Computed values

crystal  space group  method  ratio of the frequencies just above and just below the lowest phonon gap in r2SCAN (1 for a gapless spectrum)  zero-point energy E$_{ZP}$ from r2SCAN phonons [meV/atom]  lattice vibrational entropy (r2SCAN, T = 298 K) [J/(mol K)]
Ca$_{3}$TbAlTi$_{3}$O$_{12}$  #7  r2SCAN, harmonic  1.01  67.5  356
KSiB$_{3}$  #166  r2SCAN+rVV10, harmonic  1.05  92.7  66.5
PbTi(BO$_{3}$)$_{2}$  #148  r2SCAN+rVV10, harmonic  1.16  93.6  179
cubic ZrOS  -  r2SCAN, harmonic  1.34  56.2  63.3
LiCu$_{2}$Ga$_{4}$  #123  r2SCAN, harmonic  1.59  31.7  242.2
Ni2TeS3  R-3m  r2SCAN+rVV10, harmonic  1.03  41.5  169.8
BeSc$_{2}$Te$_{4}$  #62  r2SCAN+rVV10, harmonic  1.14  31.1  256.2
Ta$_{5}$Si$_{3}$N  #193  r2SCAN, harmonic  1.3  46.8  238.5